ZrCu5 [F-43m] by r²SCAN => plasma frequency 4.2 eV, root mean square electron velocity on the Fermi surface 0.39 ×10⁶ m/s, density of states at the Fermi level for both spins 0.60 per eV per atom, electron–phonon mass-enhancement parameter λ 0.47, transport electron-phonon coupling constant 0.47, phonon energy at 50% of the integrated transport EPC strength λ_tr 16 meV
RaSrCe2O6 [P21/m] by r²SCAN => ΔE_hull 34 meV/atom, E_coh 6.20 eV per atom, density 6.77 g/cm³, formation energy per atom including spin-orbit coupling -3.379 eV per atom
Cs₂Cu₂TiSe₄ [P4₂/mcm], evaluated at temperature T = 300 K by r2SCAN+rVV10 => lattice thermal conductivity 1.9 W/(m·K), isotopically pure lattice thermal conductivity 1.9 W/(m·K), lattice thermal conductivity of a polycrystal with 100 nm grains 1.4 W/(m·K), lattice contribution to the thermal diffusivity 1.3 mm²/s, volumetric specific heat at constant volume 1.47 MJ/(m³ K), heat-capacity-weighted anharmonic phonon linewidth as a percentage of frequency 2.2
Co₃In₂Ge₂ [C2/m] by r²SCAN => DOS at the Fermi level 0.42 per eV per atom
Mn(N₂H₄)(SO₄) [Pccn] by HSE => computed E_g^dir 5.37 eV
Cs2ZnHfTe4 [C2/c] by r2SCAN+rVV10 => modulus of rigidity (G) 7 GPa, modulus of elasticity 19 GPa
ZnRhF₇ [Imma] by r²SCAN => 1D u_rms(Zn) at 298 K 0.117 Å, 1D u_rms(Rh) at 298 K 0.122 Å, 1D u_rms(F) at 298 K 0.165 Å
SbAsTe₃ [C2/m] by r2SCAN+rVV10 => energy above the convex hull of competing phases -2 meV/atom
Cu₂InSnSe₄ [I-42m] by r2SCAN+rVV10 => wavelength of the dip in reflectivity 680 nm, reflectance R(λ_dip) 22 %
hexagonal Ru(0001) on a monoclinic Te₂O₅(100) substrate, lattice match 2 by r2SCAN+rVV10 with HSE06 band edges (remark: this method failed a lab check: a barrier's change between two metals on one substrate) => Schottky barrier Φ_n 0.892 eV, Schottky barrier Φ_p 2.44 eV
La₃SbN [Cmmm] by r2SCAN+rVV10 => atomic volume 26.1 Å³ per atom
Ca2FeGaO5 [Pnma], (100) surface, ending in 2 O over O, from the bulk band edges by HSE => conduction band minimum below the vacuum level 2.90 eV
NaMnP [P4/nmm], evaluated at temperature T = 300 K by r²SCAN => size of cubic forces relative to harmonic forces in per cent for classical thermal motion 19, percentage of the inverse lifetime of heat-carrying phonons due to four-phonon collisions 8, off-diagonal contribution to lattice thermal conductivity in percent 2
PtSb₂S₄ [C2/m] by r2SCAN+rVV10 => density 5.35 g/cm³, energy above the convex hull of competing phases 86 meV/atom, E_coh 3.73 eV per atom
ordered Mg₀.₅Hg₀.₅S [P3m1] by r²SCAN => ΔE_hull 40 meV/atom, E_coh 2.94 eV per atom, density 4.93 g/cm³, formation energy per atom including spin-orbit coupling -0.926 eV per atom
Li₂NiSnO₄ [P2/m] by HSE => computed E_g 3.80 eV
Cu₃Zn(P₂O₇)₂ [P2₁/c] by r2SCAN+U => Cu 3d electron count per atom (filled states) 9.2, VBM-referenced center of mass of the occupied Cu 3d partial DOS -3.04 eV, Zn 3d electron count per atom (filled states) 9.9, VBM-referenced center of mass of the occupied Zn 3d partial DOS -5.13 eV, P 3p electron count per atom (filled states) 1.1, VBM-referenced center of mass of the occupied P 3p partial DOS -5.48 eV
Li₂YbGeOS₃ [Cm] by r2SCAN shifted to the HSE06 gap => computed absorption threshold measured from the band-gap energy 0.07 eV, direct absorption edge (α = 10 μm⁻¹) 2.65 eV, direct-transition absorption coefficient α(589 nm) 0.00 per μm, theoretical maximum power conversion efficiency of a 0.5 μm thick solar cell from direct absorption 12.2 %
ThTaC₂ (112) surface [Pnma] by r²SCAN => surface energy 2.14 J/m^2
Co₂PdNb₄Te₁₂ [C2/m] by r2SCAN+rVV10 => interlayer slip barrier per unit area 3.50 meV Å⁻², barrier height for layer gliding (at the higher-barrier gap where there are two) 3.50 meV Å⁻²
CaSc₃In₄ [R-3m] by r²SCAN => wavelength of the dip in reflectivity 600 nm, reflectance R(λ_dip) 52 %
RbPu₂F₈ [C2/m] by r2SCAN+U => plutonium 6d density of states at the Fermi energy per eV per plutonium atom 0.020, plutonium 5f density of states at the Fermi energy per eV per plutonium atom 3.88, fluorine 2p density of states at the Fermi energy per eV per fluorine atom 0.048
Ba₂Ta₂TeO₁₀ [Pbca] by r²SCAN => Ba 5p electron count per atom (filled states) 5.9, VBM-referenced center of mass of the occupied Ba 5p partial DOS -10.02 eV, Ta 5d electron count per atom (filled states) 2.4, VBM-referenced center of mass of the occupied Ta 5d partial DOS -3.05 eV, Te 5s electron count per atom (filled states) 0.7, VBM-referenced center of mass of the occupied Te 5s partial DOS -8.92 eV
C₁₃H₁₄OS [P-1] by r2SCAN+rVV10 => closest C–H contact distance 1.08 Å, nearest-neighbour C–C distance 1.35 Å, closest C–O contact distance 1.36 Å, closest C–S contact distance 1.65 Å